Computed values

ZnTe in F-43m by hybrid DFT (HSE06) => unit-cell volume (8 atoms) 232.6 Å³
cubic lanthanum aluminate by DFT (PBEsol) => unit-cell volume (Z = 1) 53.63 Å³